Compound; Symmetry; Method; Cell volume V [Å³]; Number of formula units Z
trigonal In2GaAlN4; P3m1, #156; GGA-PBEsol; 105.2; 1